Crystal; Space group; Functional; Visible light transmittance of a 10 nm film [%]; Width of the hyperbolic region [eV]; Interband ε_2 averaged over 800–2500 nm
LaIrGeN; P4/nmm; r2SCAN; 49; 0.00; 1.3
SrCaAuZn; #38; r2SCAN; 52; 0.00; 34
SrCa; #51; r2SCAN; 48; 0.00; 27
ScTi4N5; #71; r2SCAN; 75; 0.00; 19
RbAg2(CO3)2; #2; r2SCAN; 93; 0.64; 2.7
Sc4HfPt5; #123; r2SCAN; 57; 0.00; 9.6
Sr2CuAu; #11; r2SCAN; 40; 0.00; 23
Ba2CuAuN; #123; r2SCAN+rVV10; 69; 0.00; 11
C14H16AuS6; #2; r2SCAN+rVV10; 95; 0.33; 2.3
Tl2AgF6; P42/mnm; r2SCAN; 82; 0.22; 1.9
Fr2CrBr4; I4/mmm; r2SCAN+U+rVV10; 98; 0.27; 1.2